Simulation summary

Task: estimate the PET-OMat-S (machine-learned potential) result for AlB4N4P [R3m, no. 160].
Answer: cell volume (hexagonal axes, Z = 3) 238.8 Å³

Q: What does mBEEF give for Pb5S2Se3 [I4/mmm, no. 139]?
A: The cell volume V is 568.7 Å³ and the number of formula units Z is 2.

Q: What does r2SCAN give for FeLa2LiO6 [R-3, no. 148] (remark: not the ground state)?
A: The unit cell volume (hexagonal axes) is 336.4 Å³, the number of atoms in the cell is 30 and the volume per atom is 11.21 Å³.

Q: What does LDA give for GaInSe2 [P4/mmm, no. 123]?
A: The volume of the conventional unit cell is 87.89 Å³ and the number of atoms in the cell is 4.